First-principles data

Q: What does r2SCAN give for PdPt2Cu (Cmmm, no. 65) (slab: large)?
A: The ΔE_ads(H2O) at the r²SCAN level is -0.43 eV, the ΔE_ads(NH3) at the r²SCAN level is -0.94 eV and the adsorption energy of H2O relative to that of NH3 at the r²SCAN level is 0.51 eV.